Experimentally, Na2Mo2O7 (Cmce) has a formation enthalpy of -2361 kJ/mol (orthorhombic, 298 K). We ran r²SCAN on Na₂Mo₂O₇ in Cmce and found that its enthalpy of formation is -2.2 eV atom⁻¹.
When LiMg₃Hg in Cmcm is calculated with r²SCAN, the enthalpy of formation is -0.2 eV atom⁻¹.
When CrW₃C₂N₂ in P3m1 is calculated with r2SCAN+rVV10, the enthalpy of formation is -0.2 eV atom⁻¹.
We ran vdW-DF-cx on MnPd in Pm3̄m and found that its enthalpy of formation is -0.3 eV atom⁻¹.